DFT results

compound & space group & method & conventional cell volume (Z = 1) [Å³] \\
\hline
LaYCu₂S₄ & P3̄m1 & optB88-vdW & 222.0 \\